DFT results

## Sc2Hf3Si4 (P21/c)
r2SCAN results
conventional cell volume (18 atoms): 329.9 Å³

## LaInGaAl2 (#63)
HSE12s results
conventional cell volume: 448.9 Å³
number of formula units Z: 4

## C20H12Br2N4O4 (#9)
rVV10 results
conventional cell volume (Z = 4): 1825 Å³

## γ-vanadium dihydride (#225)
PBE results
conventional cell volume: 74.59 Å³
number of atoms in the cell: 12
volume per atom: 6.216 Å³

## Sb3OSe3 (#176)
r2SCAN+rVV10 results
conventional cell volume (14 atoms): 365.5 Å³

## Tl2PbGeBr6 (#14)
r2SCAN+rVV10 results
conventional cell volume: 650.8 Å³
number of formula units Z: 2

## ordered Hf0.25Zr0.75O2 (#15)
PBE results
conventional cell volume: 550.5 Å³
number of atoms in the cell: 48

## Sr2RuZrO6 (#123)
PBEsol results
conventional cell volume (10 atoms): 130.6 Å³
volume per atom: 13.06 Å³

## ordered Cs1.5Li1.5As (#166)
MACE-MPA-0 (machine-learned potential) results
conventional cell volume (hexagonal axes, 24 atoms): 833.5 Å³
volume per atom: 34.73 Å³

## ZnGeAsP (Cc)
r2SCAN+rVV10 results
conventional cell volume (16 atoms): 334.9 Å³
volume per atom: 20.93 Å³

## LuGeSbO6 (#149)
HSE06 results
conventional cell volume: 106.4 Å³
number of atoms in the cell: 9

## mu-Ta7Fe6
r2SCAN results
conventional cell volume (hexagonal axes): 578.9 Å³
number of formula units Z: 3

## ZrSn2S4Se2 (C2/m)
rev-vdW-DF2 results
conventional cell volume (Z = 2): 432.0 Å³
volume per atom: 24.00 Å³

## hexagonal close-packed tantalum metal
MACE-MPA-0 (machine-learned potential) results
conventional cell volume: 37.12 Å³
number of atoms in the cell: 2

## Hg2AsF (R3m)
SevenNet-0 (machine-learned potential) results
remark: doubtful: it relaxed to a cell whose proportions differ from the given one's by over 8%
conventional cell volume (hexagonal axes, 12 atoms): 269.6 Å³

## Mg2ScPd (#216)
MACE-MPA-0 (machine-learned potential) results
conventional cell volume (16 atoms): 309.8 Å³
volume per atom: 19.36 Å³